r2SCAN+U predicts that a (110)-oriented surface of Y3WO7 in No. 20 (outermost layer half a plane of O, subsurface 2 O and Y, from the bulk band edges) has a surface electron affinity of 3.3 eV.